Simulation summary

tetragonal LuNiRh2 in P4/mmm | PET-OMat-S (machine-learned potential) | unit cell volume: 60.96 Å³ | number of formula units Z: 1 | volume per atom: 15.24 Å³
monoclinic Ag2Br9CeRb3 in C2/m | r²SCAN+rVV10 | unit cell volume: 1013 Å³ | number of formula units Z: 2
IrAl2 in Cmcm | DFT (r2SCAN) | unit cell volume: 543.0 Å³ | number of formula units Z: 12
Li2Ga2S3Se in C2 | DFT (PBEsol) | unit cell volume (16 atoms): 327.7 Å³
RhSn in P6/mmm | DFT (r2SCAN) | unit-cell volume: 116.4 Å³ | number of formula units Z: 3
hexagonal BGaV2 in P6_3/mmc | r²SCAN+SOC | unit-cell volume (8 atoms): 98.73 Å³ | volume per atom: 12.34 Å³
monoclinic Cs2Nb3S6Tc3 in Pm | DFT (r2SCAN) | conventional cell volume (14 atoms): 344.4 Å³
hexagonal C2TaV in P6_3mc | DFT (PBEsol) | unit cell volume (8 atoms): 95.93 Å³ | volume per atom: 11.99 Å³
tetragonal AlAuO2 in I-42d | DFT (r2SCAN) | volume of the unit cell: 206.1 Å³ | number of formula units Z: 4
tetragonal tricopper silicide in I4/mmm | vdW-DF-cx | unit-cell volume (8 atoms): 93.44 Å³
InGa3PAs3 in P3m1 | GFN1-xTB (tight binding) | unit cell volume: 191.2 Å³ | number of formula units Z: 1
Nb2IrCo in P4/mmm | MACE-MPA-0 (machine-learned potential) | volume of the unit cell: 61.30 Å³ | number of formula units Z: 1